Calculated properties

## CuPt-ordered GaInAs₂ (space group No. 160)
PBEsol results
volume of the unit cell (hexagonal axes): 305.6 Å³
number of formula units Z: 3